{"compound": "Si2As2S", "space_group": "Cc", "method": "r2SCAN+rVV10", "unit cell volume [Å³]": 435.0, "number of atoms in the cell": 20}